## copper niobium selenide (Cu₃NbSe₄) (space group I4̄2m)
GGA-PBEsol results
C33: 90.85 GPa
C44: 12.01 GPa
Poisson's ratio (Voigt–Reuss–Hill average): 0.427
longitudinal wave velocity of the polycrystalline aggregate: 3.956 km/s
isotropic aggregate VS: 1.409 km/s
elastic-constant Debye temperature TD: 172.2 K

## BaMn₂O₄ (space group P2₁/m)
r2SCAN+U, with HSE06's ε∞ results
highest optical phonon frequency for q → 0 including the nonanalytic term: 702 cm^-1

## Fe5CoNi2 (space group I4/mmm)
PBEsol+DMFT results
largest long-lived d-shell local moment in the paramagnetic state: 1.707 μ_B
maximum instantaneous local moment of a d shell: 2.334 μ_B
mass enhancement factor: 3.500

## BaHgSnS₄ (space group Ama2)
r²SCAN results
remark: signs depend on the cell's orientation
second-order non-linear optical coefficient d32: -11.6 pm/V
second-order non-linear optical coefficient d33: 8.21 pm/V
second-order non-linear optical coefficient d31: 5.94 pm/V

## NaGa₃Te₅ (space group R32)
r2SCAN+rVV10 shifted to the HSE06 gap results
calculated optical absorption onset relative to Eg: 0.16 eV
photon energy hν at the 10 per micron onset of direct absorption: 2.68 eV
α at 589 nm (direct transitions only): 2.3 per μm
ideal solar cell efficiency η (thickness L = 0.5 μm, direct absorption): 20.7 %

## LaRh₃Bi₂ (space group P2₁/m)
r²SCAN results
density of states at the Fermi level with spin-orbit coupling: 0.59 per eV per atom

## W2C (space group P-31m)
rSCAN results
density of states within about 0.2 eV of the Fermi energy: 0.553 states/eV per atom

## Na₃LiZn₂Ge₂Se₈ (space group P1)
GGA-PBEsol results
calculated band gap: 1.68 eV